Task: estimate the MACE-MPA-0 (machine-learned potential) result for Ga₂CuTi₆ (No. 189).
Answer: V/N 16 A^3/atom